Computed values

Zn3GaB6PO12 (space group R3m) was studied in r2SCAN, where its highest polar longitudinal frequency equals 1171 cm-1.
O3SeZn (space group Pnma, orthorhombic) was studied in HSE06, where its calculated least direct gap equals 5.39 eV and its calculated band gap with spin-orbit coupling equals 5.17 eV.
H3SeZr2 (space group P63/mmc, hexagonal) was studied in r2SCAN, where its energy of formation equals -0.68 eV per atom.
CrLiS2 (space group P63mc, hexagonal) was studied in a test of r2SCAN's magnetic order (no splitting calculated), where its mean altermagnetic splitting in HSE06 equals 0.000 eV.
PdPtB (space group Pmn21) was studied in r2SCAN, where its states at the Fermi level equals 0.22 per eV per atom.
Within r2SCAN, ZrMo2O8 (space group P-3m1) is found to have a mean Bader charge (Zr) of 2.79 e, a mean Bader charge (Mo) of 2.77 e and a mean Bader charge (O) of -1.04 e.
Within r2SCAN, InS6Ta2 (space group P-3m1, trigonal) is found to have a plasma frequency of 1.43 eV, a rms Fermi velocity of 2.52 ×10⁵ m/s, a resistivity times mean free path of 68.5 ×10⁻¹⁶ Ω m², a lowest plasma frequency of 1.21 eV, a highest plasma frequency of 1.53 eV and a resistivity times mean free path along best axis of 60.1 ×10⁻¹⁶ Ω m².
C4H3AgN2O (space group P21/c, monoclinic) was studied in r2SCAN+rVV10, where its bulk over shear modulus equals 2.49, its longitudinal sound speed equals 4.10 km/s, its transverse sound speed equals 2.10 km/s, its mean sound speed equals 2.35 km/s, its Debye temperature equals 327 K and its minimum lattice thermal conductivity equals 1.0 W/(m K).